Simulation summary

DFT (PBEsol) gives Sc4PdNi3 (space group R-3m) (-2% biaxial strain in the (0001) plane) a mean atomic volume of 15.5 Å3/atom. PET-OMat-S (machine-learned potential) gives CoRhSi2Sr (space group I-4m2, tetragonal) an E_form of -0.70 eV atom⁻¹. DFT (r2SCAN) gives CoNiAs2 (space group P-3m1) a shear elastic modulus of 65 GPa and an E of 171 GPa. DFT (r2SCAN) gives Cl5Cs2Ni (space group P4/mmm, tetragonal) a bulk modulus K of 14 GPa. DFT (r2SCAN) predicts that the Mn3NbTa2 (10-12) surface (space group P-3m1, trigonal) (without spin polarization) has a surface formation energy of 3.19 J/m^2. r2SCAN+rVV10 gives FNSi2Sr6 (space group Fm-3m, cubic) an E_form of -1.14 eV atom⁻¹. r2SCAN+rVV10 with HSE06 band edges gives phosphorus incorporated on the selenium sublattice in Se5Te (space group C2, monoclinic) (2b lattice site, (x, y, z) = (0, 0.95, 0.5), growth limit where this defect forms most easily) a defect formation energy of the -1 charge state for EF at the valence band edge of 1.48 eV. DFT (r2SCAN) gives Ga3PdRu2Sc3 (space group P-62m, hexagonal) a real part of the dielectric function at 633 nm of 2.1 and a dielectric loss factor ε″ at 633 nm wavelength of 15. r2SCAN with HSE06 band edges gives antisite arsenic on the tellurium sublattice in AgAsO6Te (space group P-31c, trigonal) (remark: further charges may be stable) a (0/−) CTL above the VBM of 0.67 eV and a (0/−) CTL below the CBM of 1.44 eV. HSE06 with spin–orbit coupling gives conduction electrons in As2K2Ni (space group Cmcm, orthorhombic) a thermopower S with 1e+18 carriers/cm³ at 300 K of -504 μV/K, a thermopower S with 1e+19 carriers/cm³ at 300 K of -306 μV/K, a thermopower S with 1e+20 carriers/cm³ at 300 K of -117 μV/K and a thermopower S with 1e+21 carriers/cm³ at 300 K of -51 μV/K. hybrid DFT (HSE06) gives Li3MnO6Rh (space group C2, monoclinic) a calculated electronic band gap of 1.47 eV. DFT (r2SCAN) gives barium ruthenium trioxide (space group P63/mmc, hexagonal) a volumetric mass density of 6.57 g/cm³, a formation energy with respect to competing phases of 31 meV atom⁻¹ and a cohesive energy of 5.39 eV atom⁻¹. r2SCAN+rVV10 with HSE06 band edges predicts that P-3m1 Rb2PtC2(10-10) on Cmcm Ta3N5(110) has a ΔEv (film relative to the substrate) of 1.29 eV and a ΔEc (film relative to the substrate) of 0.546 eV. DFT (r2SCAN) predicts that the (110) surface of Co3CuN (space group Pm-3m) (ending in half a plane of Co over CoCuN) has a change in distance of the outermost Co atoms from the slab midplane on relaxation of -0.15 Å. HSE06 with spin–orbit coupling gives p-type transport in MoO6Sb2 (space group P-1, triclinic) a highest power factor normalised by the relaxation time at 300 K of 11 ×10¹⁰ W/(m K² s), a highest power factor normalised by the relaxation time at 600 K of 18 ×10¹⁰ W/(m K² s) and a highest power factor normalised by the relaxation time at 900 K of 19 ×10¹⁰ W/(m K² s). DFT (r2SCAN) gives magnesiotaaffeite-2N'2S (Al8BeMg3O16) an rms vibrational amplitude of magnesium along a single axis at T = 298 K of 0.063 Å, an rms vibrational amplitude of beryllium along a single axis at T = 298 K of 0.067 Å, an rms vibrational amplitude of aluminum along a single axis at T = 298 K of 0.056 Å and an rms vibrational amplitude of oxygen along a single axis at T = 298 K of 0.061 Å. hybrid DFT (HSE06) gives Al2BiTe4 (space group P4/nnc, tetragonal) a calculated lowest direct bandgap of 2.31 eV, a calculated E_gap with SO coupling of 1.32 eV and a calculated minimum direct band gap with spin-orbit coupling of 1.48 eV. SCAN predicts that elemental ruthenium has a longitudinal sound velocity of 7.17 km/s, a speed of sound (shear) of 4.16 km/s and a Debye temperature of 579 K. As measured, it has a longitudinal speed of sound of 6530 m/s (hcp, 293 K), a transverse speed of sound of 3740 m/s (hcp) and a Debye temperature of 600 K (hexagonal). r2SCAN+U predicts that Ca3Cr2O12Ti3 (space group Ia-3d, cubic) has a Nv at 300 K of 4.4e+20 cm^-3, a splitting between the top valence band and the next same-spin band of 0.00 eV and an energy spacing ΔE between the α- and β-spin valence-band tops of 0.04 eV. r2SCAN with HSE06 band edges predicts that a sulfur self-interstitial in N2S3Y4 (space group Pnnm, orthorhombic) (remark: further charges may be stable) has a (0/2−) CTL above the VBM of 1.40 eV and a (0/2−) CTL below the CBM of 0.72 eV. MACE-MPA-0 (machine-learned potential) gives HfAu (space group P4/nmm) a mean atomic volume of 19.2 Å3/atom. r2SCAN+U predicts that KMnCl3 (space group Pnma) has a ⟨μ_spin(Mn)⟩ including induced moments of 5 Bohr magnetons. r2SCAN+rVV10 gives indium selenide iodide (space group P3m1, trigonal) a hull distance of 0.0 meV atom⁻¹, a cohesive energy of 2.92 eV atom⁻¹, a volumetric mass density of 5.71 g/cm³ and an E_form (SOC) of -0.648 eV atom⁻¹. As measured, InSeI (tetragonal, I41/a) has a density of 4.69 g/cm³ (experimental density, not X-ray). DFT (r2SCAN) gives CuIn2Sc (space group I4/mmm, tetragonal) a Bader volume averaged over Sc sites of 12.1 Å^3, a Bader volume averaged over Cu sites of 17.1 Å^3 and a Bader volume averaged over In sites of 24.2 Å^3.